Calculated properties

Within BEEF-vdW, half-Heusler ZrRuSb (compare: mixture) is found to have a BEEF-vdW formation energy of -0.509 eV per atom, a σ(ΔE_f) over the BEEF-vdW ensemble of 0.147 eV per atom, an uncertainty in the energy above the competing-phase mixture of 78 meV atom⁻¹ and a proportion of ensemble members predicting it to be more stable than the competing-phase mixture of 12 %.